DFT results

amorphous Si85Al15 oxynitride with 30% N
functional: r2SCAN meta-GGA
remark: a learned potential made the glass
calculated band gap including tail states: 3.936 eV

Al0.51Si0.49O0.89N0.57 glass
functional: HSE06 hybrid DFT
remark: a learned potential made the glass
calculated band gap including tail states: 4.245 eV

Y2O3-SiO2-Al2O3 glass (molar ratio 33.8:49.6:16.5)
functional: r2SCAN meta-GGA
remark: a learned potential made the glass
calculated band gap including tail states: 4.424 eV